Computed values

Fe₁₀O₁₁ (P1̄, no. 2) by r²SCAN+U → modulus of rigidity (G) 69.7 GPa, elastic modulus (E) 184 GPa, Poisson coefficient 0.32, crystal density 5.62 g/cm³, bulk modulus (K) 166 GPa, elastic anisotropy index Aᵁ 0.16
Hf₁₀FeSb₅ (I422, no. 97) by r2SCAN → Vzz at the Fe nucleus 3.19 ×10²¹ V/m², Fe quadrupolar asymmetry parameter ηQ 0.06
CoNi2Pt (Pmm2) by r2SCAN → partial DOS of Co 3d states at EF per eV and Co atom 1.04, partial DOS of Ni 3d states at EF per eV and Ni atom 1.16, partial DOS of Pt 5d states at EF per eV and Pt atom 0.41
HoPtAl (Pnma, no. 62) by r2SCAN → Fermi-level density of states g(EF) in the presence of SOC 0.43 per eV per atom
Y2Ni3RuGa4 (P-4m2) by r2SCAN → minimum Ni–Ga interatomic distance 2.33 Å, minimum Ru–Ga interatomic distance 2.43 Å, minimum Y–Ga interatomic distance 3.12 Å
alpha-bismuth(III) oxide (P2₁/c, no. 14), conduction electrons by r²SCAN + spin-orbit coupling → thermopower at 300 K for a doping level of 1e+18 cm⁻³ -532 uV/K, thermopower at 300 K for a doping level of 1e+19 cm⁻³ -337 uV/K, thermopower at 300 K for a doping level of 1e+20 cm⁻³ -170 uV/K, thermopower at 300 K for a doping level of 1e+21 cm⁻³ -60 uV/K
CO2 (P42/mnm), at 1.5 GPa by rVV10 → computed minimum direct band gap 6.897 eV
La₂FeAl₄Ge₂ (I4/mmm, no. 139) by r2SCAN → modulus of rigidity (G) 56.5 GPa, elastic modulus (E) 136 GPa, Poisson coefficient 0.21, crystal density 5.29 g/cm³, bulk modulus (K) 77.4 GPa, elastic anisotropy index Aᵁ 0.13